First-principles data

AcN₄Sr₂Ta in #31 | hybrid DFT (HSE06) | calculated band gap 2.5 eV
Ce₂CuO₄ in #139 | DFT (r2SCAN) | formation energy -3.0 eV/atom
Ca2EuAsCl3 in P4/mmm | r2SCAN+rVV10 | formation energy -2.3 eV/atom
CoPdAs6 in C2/m, P substituting for As (site 3 of 4), 1 in 24 | r2SCAN+rVV10 | density of states within about 0.4 eV of the Fermi level 0.384 states/eV per atom
Cl₆FeK₃Na in #15 | hybrid DFT (HSE06) | calculated band gap 3.9 eV
FeHf₅S₆ in #162 | AM05+SOC (remark: not the ground state) | density of states within about 0.4 eV of the Fermi level 0.538 states/eV per atom | largest spin moment on one atom 2.818 μB | largest orbital moment on one atom, in size 0.176 μB
C₂NV₃ in #71, +1.5% (001) biaxial strain, out-of-plane dimension fixed | DFT (r2SCAN) (remark: without LO-TO splitting) | highest zone-center phonon frequency 673 cm-1
LaNa₂S₄Y in #10 | r2SCAN shifted to the HSE06 gap | refractive index at 589 nm (perpendicular to the bc plane) 2.22 | refractive index at 589 nm (along b) 2.36 | refractive index at 589 nm (along c) 2.37
vertical PtTeSe/PdSe₂ heterostructure of monolayers | r2SCAN+rVV10 | binding energy 16.64 meV/Å² | spacing 3.153 Å | interface dipole 0.144 eV
Fe4Rh in I4/m | DFT (r2SCAN) | site moments (Fe) 2.96 μB | site moments (Rh) 0.95 μB
F₈H₂K₂Ti in #14 | DFT (r2SCAN) | field gradient Vzz (K) -1.23 ×10²¹ V/m² | field gradient's asymmetry (K) 0.23 | quadrupole coupling size (K) 1.80 MHz | highest NQR line (K) 0.907 MHz | field gradient Vzz (Ti) 4.57 ×10²¹ V/m² | field gradient's asymmetry (Ti) 0.13
Ba₂O₆PaY in #12 | DFT (r2SCAN) | hole mass (at 7° from the normal to the bc plane) 0.95 m_e | hole mass (at 7° from c) 2.5 m_e | hole mass (along b) 2.6 m_e
HLiO₇SrTa₂ in #40, ruthenium-for-tantalum substitution (6-fold site), x_Ru = 25% | HISS | calculated gap between filled and empty levels 2.039 eV | net spin moment of the cell 3 μB
Cs3Ir4P4 in I4/mmm, (001) surface | r2SCAN+rVV10 | work function 2.4 eV
Br₆CaLi₂Sr in #146 | hybrid DFT (HSE06) | calculated band gap 5.9 eV
TmAu(100)/SiS₂(010) junction | r2SCAN+rVV10 | shortest distance across 2.64 Å | interface dipole -0.980 eV
Ni₂Rh₇Ru₂ in #2 | DFT (r2SCAN) | field gradient Vzz (Ni) -1.26 ×10²¹ V/m² | field gradient's asymmetry (Ni) 0.47 | quadrupole coupling size (Ni) 4.95 MHz | highest NQR line (Ni) 2.56 MHz | field gradient Vzz (Ru) 1.30 ×10²¹ V/m² | field gradient's asymmetry (Ru) 0.65
a-Sn₀.₇₉Ga₀.₂₁O₁.₈₉₅ | r2SCAN+rVV10 (remark: a learned potential made the glass) | density 6.44 g/cm³
Si (silicon), Cᵢ diffusion, q=0 | DFT (r2SCAN) | migration barrier (in all three dimensions) 0.65 eV
rock salt barium oxide in #225, lithium interstitial defect | r2SCAN with HSE06 band edges | transition level above valence band (+1/0) 3.32 eV | transition level below conduction band (+1/0) 0.00 eV
Ba₂F₈Mo in #12 | r2SCAN+U | net magnetic moment 0.2 μB/atom
Al0.1875Ga0.8125As/Al0.1875Ga0.8125As0.75Sb0.25 on In0.125Ga0.875As(001) | HSE06 + SOC | electron barrier from the first layer into the second 0.0602 eV | hole barrier from the first layer into the second -0.311 eV | calculated first layer's gap 1.41 eV | calculated second layer's gap 1.16 eV
Br₃F₅ in #8 | r2SCAN+rVV10 | shear modulus 9 GPa | Young's modulus 24 GPa
Co₃O₁₆P₄Sn in #6 | hybrid DFT (HSE06) | sizes of the largest moments within atomic spheres (Co) 3.12 μB | sizes of the largest moments within atomic spheres (O) 0.15 μB